At the r2SCAN+rVV10 level, Ag3PSe4 [I-42m] shows an E_hull of 41 meV/atom, a cohesive energy per atom of 3.09 eV/atom and a ρ_calc of 5.64 g/cm3.
At the r2SCAN+rVV10 level, Rb5I4Br [Immm] shows an E_hull of 5 meV/atom, a cohesive energy per atom of 2.90 eV/atom, a ρ_calc of 3.59 g/cm3 and a SOC-corrected formation energy of -1.748 eV/atom.
At the r2SCAN level, MoSi2-type OsAl2 shows an E_hull of 0.0 meV/atom, a cohesive energy per atom of 5.73 eV/atom, a ρ_calc of 9.79 g/cm3 and a SOC-corrected formation energy of -0.611 eV/atom.
According to r2SCAN, Zr2RuPdBi2 [I-42d] has an E_hull of 0.0 meV/atom, a cohesive energy per atom of 5.02 eV/atom, a ρ_calc of 10.03 g/cm3 and a SOC-corrected formation energy of -0.577 eV/atom.